DFT results

compound & symmetry & functional & remark & result \\
\hline
Mn₃Ti₂Lu & P4/mmm, tetragonal & GGA-PBEsol & - & cell volume V 86.30 Å³; number of atoms in the cell 6 \\
CsNO₂ & P3₁21, trigonal & rMS-RPBEl & - & cell volume V (Z = 3) 292.4 Å³ \\
Nb₂S₃Te & Pmn2₁, orthorhombic & PBE+D3(BJ) & - & cell volume V (12 atoms) 247.1 Å³; volume per atom 20.59 Å³ \\
BaCdF4 & R-3m & GGA-PBE & - & cell volume V (hexagonal axes) 308.2 Å³; number of atoms in the cell 18 \\
Mo₄Ta₂C₃ & Cm, monoclinic & PET-OMat-S (machine-learned potential) & - & cell volume V (18 atoms) 234.8 Å³ \\
Ce3ONS2 & C2/m & r2SCAN meta-GGA & - & cell volume V 611.2 Å³; number of atoms in the cell 28 \\
rock-salt HfC & Fm-3m & DFT-LDA & - & cell volume V (Z = 4) 95.58 Å³; volume per atom 11.95 Å³ \\
CsAgC2 & P42/mmc & PET-OMat-S+D3(BJ) (machine-learned potential) & - & cell volume V 240.8 Å³; number of formula units Z 2 \\
Mg14NiVO16 & Pmmm & r2SCAN+U & - & cell volume V 298.9 Å³; number of formula units Z 1; volume per atom 9.340 Å³ \\
Be2Si & Fm-3m & r2SCAN meta-GGA & - & cell volume V 147.7 Å³; number of atoms in the cell 12 \\
FeLaSr₂O₆ & Fm-3m, cubic & SCAN & not the ground state & cell volume V (Z = 4) 561.3 Å³ \\
LiGeSbO₄ & P2₁, monoclinic & r2SCAN+U & - & cell volume V 204.8 Å³; number of atoms in the cell 14 \\